DFT results

compound, space group, case, functional, remark, result
LuGa, Cmcm, -, r²SCAN, -, field gradient Vzz (Lu) 4.87 ×10²¹ V/m²; field gradient's asymmetry (Lu) 0.16; quadrupole coupling size (Lu) 411 MHz; highest NQR line (Lu) 87.9 MHz; field gradient Vzz (Ga) -3.11 ×10²¹ V/m²; field gradient's asymmetry (Ga) 0.92
CsTmSiS4, P212121, -, r²SCAN+rVV10, -, elastic constant (C11) 63.9 GPa; elastic constant (C12) 16.7 GPa; elastic constant (C13) 10.7 GPa; elastic constant (C22) 80.7 GPa; elastic constant (C23) 11.7 GPa; elastic constant (C33) 52.9 GPa
MgTaIr2, Pmmm, -, r²SCAN, -, mean Bader charge (Mg) 1.61 e; mean Bader charge (Ta) 1.59 e; mean Bader charge (Ir) -1.60 e
beta-PbO, Pbcm, Bi on Pb's site, r²SCAN+rVV10 with HSE06 band edges, further charges may be stable, unpaired electrons (charge +1) 0.00; unpaired electrons (charge 0) 1
Pm-3m PdCu3(110) on I-42m Ag2BaGeS4(110), -, -, r²SCAN+rVV10, -, shortest distance across 2.33 Å; interface dipole 0.63 eV
LuAu2, I4/mmm, -, r²SCAN, -, density 15.86 g/cm³; energy above competing phases -102 meV/atom; cohesive energy 4.61 eV/atom; states at Fermi level 0.31 per eV per atom
CdS, P63mc, "Co on Cd's site, site 2b at 1/3 2/3 0.17, in the growth that favours it most", r²SCAN+rVV10 with HSE06 band edges, further charges may be stable, formation energy with Fermi level at valence band top (charge +3) 0.83 eV; formation energy with Fermi level at valence band top (charge +1) -0.05 eV; formation energy with Fermi level at valence band top (charge 0) 0.18 eV; formation energy with Fermi level at valence band top (charge -1) 2.77 eV
C5H11GdO8, P2_1/m, -, r²SCAN+rVV10, -, mean spins with what they induce (Gd) 7 μB
Sr2Pt6BSb, R-3m, -, r²SCAN, -, states at Fermi level with spin-orbit coupling 0.27 per eV per atom
K2TlSbCl6, R3, "neutral native Cl interstitial, 30-atom simulation cell, with respect to the elemental phases", r²SCAN, -, formation energy -0.09 eV
Co2SbAsTe2, P2_1, -, HSE, -, computed band gap 0.86 eV
Li2SiF6, P42/mnm, -, r²SCAN, -, electron effective mass 0.68 electron masses
Cs2NaMnH6(11-20) surface, P-3m1, 6.2-Å-thick slab, HSE, -, magnetic moment 0.20 μB per atom
Li6LaAs3, Pnma, -, r²SCAN, -, volume 18.2 Å³ per atom
Ta2Co8NiGa, P3m1, -, TM, doubtful: it includes the strain energy of another functional's geometry, formation energy -0.09 eV per atom
CeBeH5, Imm2, -, r²SCAN, -, states at the Fermi level per eV per atom of its element (Ce 5d) 0.066; states at the Fermi level per eV per atom of its element (Ce 4f) 0.37; states at the Fermi level per eV per atom of its element (H 1s) 0.004